Simulation summary

crystal, space group, system, functional, surface ionization energy [eV]
(112) CdCuAgSiS4 surface, "I-4, tetragonal", "outermost layer S, subsurface 2 S, from the bulk band edges", r2SCAN meta-GGA, 5.86
(10-12) CuGdO2 surface, "P63/mmc, hexagonal", "outermost layer a half layer of O, subsurface a half layer of O and CuO, from the bulk band edges", HSE06 hybrid DFT, 5.65
C6H8KN5O2, C2/c, "(10-1) surface, ending in half a plane of K over 2 H, from the bulk band edges", HSE06 hybrid DFT, 6.22
(011) PBr7 surface, "Pnma, orthorhombic", "outermost layer a half layer of Br, subsurface Br, Br, PBr, Br, Br, PBr, Br, Br, 2 Br and Br, from the bulk band edges", HSE06 hybrid DFT, 6.80
Ga4AsP3, P-43m, "(100) surface, ending in half a plane of AsP over 2 Ga, from the bulk band edges", HSE06 hybrid DFT, 5.69
BiSbTe3, P2/m, (001) surface, r2SCAN+rVV10, 5.38
(130) ThMgSe3 surface, "Cmcm, orthorhombic", -, r2SCAN meta-GGA, 4.72
beta-InSe, P63/mmc, "(0001) surface, ending in Se over In, from the bulk band edges", r2SCAN+rVV10, 5.54